Calculated properties

Compound  Space group  System  Theory  Remark  Result
α-aluminum oxide  R-3c, rhombohedral  Ga–Ca complex (Ga(Al)–Ca(Al))  DFT-HSE06  another spin is within 0.1 eV  magnetic moment (q = +2) 3 μ_B
hexagonal lanthana  -  O–Si complex (O(i)–Si(La))  DFT-HSE06  another spin is within 0.1 eV  magnetic moment (q = +3) 0 μ_B